Calculated properties

r2SCAN with HSE06 band edges run on calcium gallium nitride Ca6GaN5 (P63/mcm, no. 193), Fe(Ga), growth conditions giving the lowest defect formation energy (remark: further charges may be stable) finished: formation energy at the VBM for charge state +2 = -1.66 eV, formation energy at the VBM for charge state +1 = -1.56 eV
r2SCAN with HSE06 band edges run on LiCa7Ge3H3 (Pnma), Ge vacancy, site 4c at 0.39 0.25 0.42, in the growth that favours it most (remark: further charges may be stable) finished: formation energy at the VBM for charge state +4 = -0.29 eV, formation energy at the VBM for charge state +3 = -0.91 eV, formation energy at the VBM for charge state +2 = -0.83 eV, formation energy at the VBM for charge state +1 = 0.36 eV, formation energy at the VBM for charge state 0 = 1.59 eV
r2SCAN+rVV10 with HSE06 band edges run on cadmium beryllium telluride Cd3BeTe4 (P-43m, no. 215), Pr(Cd), growth conditions giving the lowest defect formation energy finished: formation energy at the VBM for charge state +1 = 0.59 eV, formation energy at the VBM for charge state -1 = 4.27 eV, formation energy at the VBM for charge state -2 = 6.83 eV, formation energy at the VBM for charge state -3 = 8.93 eV
r2SCAN with HSE06 band edges run on β-NaFeO2-type SnMgN2, Sn(N), lattice site 4a (0.09 0.13 0.38), host decomposition products as atomic reservoirs (remark: further charges may be stable) finished: formation energy at the VBM for charge state +1 = 3.55 eV, formation energy at the VBM for charge state -1 = 7.92 eV
r2SCAN with HSE06 band edges run on melilite-type ZnSr2Si2O7, Li(Sr), growth conditions giving the lowest defect formation energy (remark: further charges may be stable) finished: formation energy at the VBM for charge state 0 = 2.31 eV, formation energy at the VBM for charge state -1 = 3.54 eV
r2SCAN with HSE06 band edges run on YOF (Pnma, no. 62), O(i), growth conditions giving the lowest defect formation energy finished: formation energy at the VBM for charge state +2 = 0.64 eV, formation energy at the VBM for charge state +1 = 1.49 eV, formation energy at the VBM for charge state 0 = 2.45 eV, formation energy at the VBM for charge state -1 = 4.61 eV, formation energy at the VBM for charge state -2 = 6.32 eV
r2SCAN with HSE06 band edges run on chalcopyrite MgSiAs2, Si(Mg), growth conditions giving the lowest defect formation energy finished: formation energy at the VBM for charge state +2 = -0.23 eV, formation energy at the VBM for charge state +1 = 0.72 eV, formation energy at the VBM for charge state 0 = 1.96 eV, formation energy at the VBM for charge state -1 = 4.10 eV, formation energy at the VBM for charge state -2 = 6.26 eV
r2SCAN+rVV10 with HSE06 band edges run on gallium selenide Ga7Se10 (R32, no. 155), F(Se), 9d site (0.59, 0, 0), growth conditions most favorable to the defect (remark: further charges may be stable) finished: formation energy at the VBM for charge state +1 = 0.19 eV, formation energy at the VBM for charge state 0 = 1.60 eV, formation energy at the VBM for charge state -1 = 2.96 eV